Calculations on AlCr3S6 (space group Pna21) with r2SCAN yield a total magnetic moment per formula unit of 9.0 μB.
Calculations on Cu2NiTeO6 (space group I212121) with r2SCAN+U+rVV10 yield a magnetic moment of 1.0 μB/formula unit.
Calculations on TaSeI (space group No. 12) with vdW-DF-cx yield a total spin moment of 0.00 μB/formula unit.
With PBEsol, we obtain for MgMn2Hg2Te5 (space group Imm2) (remark: not the ground state) a net moment per formula unit of 9.98 μB.